Computed values

With SevenNet-l3i5 (machine-learned potential), we obtain for La2Si2O7 [Cmc21] a unit-cell volume (44 atoms) of 513.1 Å³. Calculations on Na2Li2Sr2CaSi2N6 [Cm] with r²SCAN yield a unit-cell volume (30 atoms) of 407.7 Å³.